hafnium nickel silicide (Hf2Ni2Si3) (space group No. 63) | r²SCAN | shear modulus of elasticity: 102 GPa | modulus of elasticity: 257 GPa | Poisson's ratio: 0.26 | crystallographic density Dx: 9.26 g/cm3 | bulk modulus B: 180 GPa | universal anisotropic index: 0.19